{"formula": "tetragonal Ga3 Hg1 Ir4", "sg": "P4/mmm", "case": "cell parameters taken from Ir4ZnGa3", "xc": "SCAN+rVV10", "D(E) averaged from about 0.2 eV below to about 0.2 eV above EF [states/eV per atom]": 0.181}
{"formula": "cubic Fe4 Ir1 Ti1", "sg": "F-43m", "case": "ε_[001] = -2.4%, uniaxial", "xc": "GGA-PBEsol", "D(E) averaged from about 0.2 eV below to about 0.2 eV above EF [states/eV per atom]": 1.198, "spin polarization ratio near the Fermi energy [%]": -10.20, "highest spin magnetic moment among all atomic sites [Bohr magnetons]": 1.663, "orbital moment of the most magnetic element [Bohr magnetons]": 0.078, "strain energy per atom [meV/atom]": 5.346, "uniaxial tensile stress (negative in compression) [GPa]": -5.847}
{"formula": "(1 0 0)-oriented tetragonal Al2 Au2 Zr1 surface", "sg": "P4/nmm", "case": "film 8.1 angstroms in thickness", "xc": "v2-sregTM", "D(E) averaged from about 0.2 eV below to about 0.2 eV above EF [states/eV per atom]": 0.619}
{"formula": "Zr2SSeTe2", "sg": "P3m1", "case": "+1.6% uniaxial strain along [11-20]", "xc": "LDA", "D(E) averaged from about 0.2 eV below to about 0.2 eV above EF [states/eV per atom]": 0.434}